Calculated properties

crystal & space group & theory & result \\
\hline
monoclinic Cs$_3$RbAuI$_2$Cl & Pm & DFT (PBEsol) & unit cell volume 379.3 Å³; number of formula units Z 1 \\
Zr4BN3 & R-3m & r2SCAN meta-GGA & unit cell volume (hexagonal axes, 24 atoms) 305.0 Å³ \\
rock-salt PbTe & Fm-3m & GFN1-xTB (tight binding) & unit cell volume (8 atoms) 240.8 Å³ \\
monoclinic RbGaCl$_3$ (rubidium gallium chloride) & C2/m & DFT (PBEsol) & unit cell volume 638.9 Å³; number of atoms in the cell 20 \\
YCd4 & Pmma & PET-OMat-S (machine-learned potential) & unit cell volume (10 atoms) 239.1 Å³ \\
rhombohedral Ca$_2$P (calcium phosphide) & R$\bar{3}$m & r²SCAN+D3(BJ) & unit cell volume (hexagonal axes, Z = 3) 307.5 Å³ \\
Pb2FeSbO6 & R3 & r2SCAN meta-GGA & unit cell volume (hexagonal axes, 30 atoms) 385.2 Å³ \\
triclinic BaBiO(AsO$_4$) & P$\bar{1}$ & r2SCAN meta-GGA & unit cell volume (Z = 2) 276.3 Å³ \\
trigonal GaTeCl & P3m1 & r²SCAN+D4 & unit cell volume 92.79 Å³; number of atoms in the cell 3 \\
orthorhombic V$_2$P (vanadium phosphide) & Pmmn & DFT (PBEsol) & unit cell volume 73.92 Å³; number of atoms in the cell 6 \\
orthorhombic Cs$_3$BrCl$_2$ & Cmcm & DFT (PBEsol) & unit cell volume (24 atoms) 1024 Å³; volume per atom 42.65 Å³ \\
Cr3Si-type V$_3$Au & - & DFT (PBEsol) & unit cell volume (Z = 2) 111.1 Å³ \\
rock salt PaP & - & r2SCAN meta-GGA & unit cell volume (8 atoms) 177.2 Å³ \\
rhombohedral CdCrTe$_2$ (cadmium chromium telluride) & R3m & PET-OMat-S (machine-learned potential) & unit cell volume (hexagonal axes) 398.2 Å³; number of formula units Z 3 \\
rhombohedral Th$_3$Ni$_6$H (thorium nickel hydride) & R32 & r2SCAN meta-GGA & unit cell volume (hexagonal axes) 494.4 Å³; number of atoms in the cell 30 \\
IrPt2Al4 & C2/m & DFT (PBEsol) & unit cell volume 215.8 Å³; number of formula units Z 2; volume per atom 15.42 Å³ \\
Sc3AlN & Cmmm & DFT (PBEsol) & unit cell volume (Z = 4) 337.6 Å³ \\
rhombohedral InB$_4$P$_4$Sb & R3m & PET-OMAD-S (machine-learned potential) & unit cell volume (hexagonal axes, 30 atoms) 455.3 Å³ \\
tetragonal MgTa$_2$N$_4$ (magnesium tantalum nitride) & I$\bar{4}$2d & r2SCAN meta-GGA & unit cell volume 341.3 Å³; number of atoms in the cell 28; volume per atom 12.19 Å³ \\
tetragonal Zn$_2$STe & I$\bar{4}$2d & PET-OMat-S (machine-learned potential) & unit cell volume (16 atoms) 391.9 Å³; volume per atom 24.50 Å³ \\
Mn$_2$GaC MAX phase & - & MS1 & unit cell volume 89.43 Å³; number of atoms in the cell 8 \\
tetragonal Al$_2$PN & P4/mmm & AM05 & unit cell volume (Z = 1) 49.54 Å³ \\
hcp Cu & - & DFT (PBE) & unit cell volume (2 atoms) 24.17 Å³ \\
tetragonal RbAgO (rubidium silver oxide) & I4/mmm & DFT (PBE) & unit cell volume (24 atoms) 614.8 Å³ \\
orthorhombic ScPuO$_3$ (scandium plutonium oxide) & Pnma & r2SCAN meta-GGA & unit cell volume (Z = 4) 257.8 Å³ \\
trigonal K$_2$TiF$_6$ (potassium titanium fluoride) & P$\bar{3}$m1 & DFT (PBE) & unit cell volume (Z = 1) 140.5 Å³ \\
tetragonal ZnGaAlS$_4$ (zinc gallium aluminum sulfide) & I$\bar{4}$ & DFT (PBEsol) & unit cell volume 285.7 Å³; number of formula units Z 2 \\
orthorhombic LaCoSi$_2$ (lanthanum cobalt silicide) & Cmcm & DFT (PBEsol) & unit cell volume (16 atoms) 278.7 Å³ \\
KCo2F6 & P42/mmc & r²SCAN+U & unit cell volume 247.1 Å³; number of formula units Z 2; volume per atom 13.73 Å³ \\
tetragonal SnSi$_4$Ge$_5$ & I$\bar{4}$m2 & DFT (PBE) & unit cell volume (20 atoms) 467.4 Å³ \\
tetragonal CeScSi (cerium scandium silicide) & I4/mmm & DFT (PBEsol) & unit cell volume 271.1 Å³; number of formula units Z 4; volume per atom 22.59 Å³ \\
tetragonal Ti-Ta-W compound TiTaW$_2$ & P4/mmm & DFT (PBEsol) & unit cell volume 64.10 Å³; number of formula units Z 1; volume per atom 16.03 Å³ \\